We ran r2SCAN on C3Ca2K2O9 (R3) and found that its bulk modulus B0 is 50 GPa. We ran r2SCAN on Al8Cu4Tm (I4/mmm) and found that its bulk modulus B0 is 115 GPa. We ran r2SCAN on LuAuIn (P-62m) and found that its bulk modulus B0 is 99 GPa. We ran PBEsol on ordered Cd0.4Zn0.6S0.8Te0.2 (R3m) and found that its bulk modulus B0 is 62 GPa. When Hf2Pb (P63/mmc) is calculated with r2SCAN, the bulk modulus B0 is 112 GPa. When BaBeFO4P (Cc) is calculated with r2SCAN, the bulk modulus B0 is 79 GPa. When O24P6Sn5 (R-3) is calculated with r2SCAN, the bulk modulus B0 is 71 GPa. We ran r2SCAN on Al4NdNi (Cmcm) and found that its bulk modulus B0 is 94 GPa. When AlInSc (F-43m) is calculated with HSE06, the bulk modulus B0 is 65 GPa. We ran r2SCAN on Ge6Rh7Sc4 (Im-3m) and found that its bulk modulus B0 is 166 GPa. When ordered LuTa0.5Nb0.5O4 (P2) is calculated with MACE-MPA-0+D3(BJ) (machine-learned potential), the bulk modulus B0 is 153 GPa. When CuFe2InSe4 (I-42m) is calculated with r2SCAN, the bulk modulus B0 is 61 GPa.